Simulation summary

Formula & Space group & Case & Method & Phonon frequency at 50% of cumulative κ$_{lat}$ (grain size 100 nm) [cm-1] & Phonon frequency at 90% of cumulative κ$_{lat}$ (grain size 100 nm) [cm-1] \\
\hline
Be$_{2}$P$_{4}$SiSn & No. 82 & at 600 K & r2SCAN meta-GGA & 92 & 234 \\